Calculated properties

We ran HSEsol on Ca2BiVO6 (Cmc21) and found that its unit cell volume is 573.2 Å³ and its number of atoms in the cell is 40.

When Cs4In3AlSi2P8 (P222, no. 16) is calculated with r2SCAN+rVV10, the unit-cell volume (18 atoms) is 518.9 Å³ and the volume per atom is 28.83 Å³.

We ran SCAN+rVV10 on zinc-blende AlN and found that its unit cell volume (Z = 4) is 82.87 Å³.

We ran DFT (PBEsol) on MgCoN (Pnma, no. 62) and found that its cell volume V is 125.9 Å³, its number of formula units Z is 4 and its volume per atom is 10.49 Å³.